YSc2HfAs4 (space group P2/m) / r2SCAN / elastic constant (C11): 183 GPa / elastic constant (C12): 48.3 GPa / elastic constant (C13): 62.9 GPa / elastic constant (C22): 183 GPa / elastic constant (C23): 63.3 GPa / elastic constant (C33): 168 GPa
Ag4Au5Sn (space group P4/mmm) / r2SCAN (remark: elastically unstable) / elastic constant (C11): 109 GPa / elastic constant (C12): 111 GPa / elastic constant (C13): 103 GPa / elastic constant (C33): 156 GPa / elastic constant (C44): 28.0 GPa / elastic constant (C66): 53.8 GPa
Ba3MgAg3 (space group C2/m) / r2SCAN / elastic constant (C11): 24.7 GPa / elastic constant (C12): 20.6 GPa / elastic constant (C13): 17.8 GPa / elastic constant (C22): 39.9 GPa / elastic constant (C23): 18.7 GPa / elastic constant (C33): 37.6 GPa
Ag2BeSnTe4 (space group I-42m) / r2SCAN+rVV10 / elastic constant (C11): 59.6 GPa / elastic constant (C12): 42.8 GPa / elastic constant (C13): 40.7 GPa / elastic constant (C33): 67.9 GPa / elastic constant (C44): 20.9 GPa / elastic constant (C66): 24.5 GPa